Simulation summary

Formula; Space group; Functional; Result
ScTi₃Bi₂P₂; P3m1, no. 156; DFT (LDA); "unit cell volume 148.3 Å³; number of atoms in the cell 8; volume per atom 18.53 Å³"
CsLu₇S₁₁; Cmce, no. 64; HSEsol; cell volume (152 atoms) 3770 Å³